Calculated properties

tetragonal barium hafnium oxide (Ba4Hf3O10) (I4/mmm), Nb_Hf, position 2a, x/a = 0, y/b = 0, z/c = 0 by HSE06 -> transition level above valence band (+1/0) 3.84 eV, transition level below conduction band (+1/0) 1.35 eV, transition level above valence band (0/-1) 4.41 eV, transition level below conduction band (0/-1) 0.77 eV